Crystal  Space group  measured  Functional  Remark  E_form [eV atom⁻¹]
orthorhombic potassium dichloroargentate (KAgCl₂)  Cmcm, #63  -  r2SCAN+rVV10  -  -1.45
tetragonal carbon dioxide (CO₂)  P4₂/mnm, #136  -  DFT-LDA  doubtful: it includes the strain energy of another functional's geometry  -1.41
orthorhombic ZnGeBiAs  I2₁2₁2₁, #24  -  r2SCAN+rVV10  -  0.02
trigonal NdAl₃Br₁₂  P3₁21, #152  -  r2SCAN+rVV10  -  -1.47
CuO  C2/c  CuO (monoclinic, C2/c): formation enthalpy -0.8152 eV/atom  r2SCAN+U  -  -0.77
tetragonal YCoC₂  P4₁, #76  -  r2SCAN meta-GGA  -  -0.39
tetragonal Mn₂CoAl  P4mm, #99  -  DFT-LDA  doubtful: it includes the strain energy of another functional's geometry  0.10
monoclinic C₆H₁₄N₈O₄S₂  C2/c, #15  -  r2SCAN+rVV10  -  -0.45
beta-Ga2O3  C2/m  formation enthalpy -261 kcal/mol, or -2.26 eV/atom (298 K)  BEEF-vdW  -  -1.82
orthorhombic Mn₄FeCo₃  Immm, #71  -  r2SCAN meta-GGA  -  -0.17
Nb5Mo5Si6  Cm  -  r2SCAN meta-GGA  -  -0.57
YScInN3  Imm2  -  DFT-LDA  doubtful: it includes the strain energy of another functional's geometry  -1.41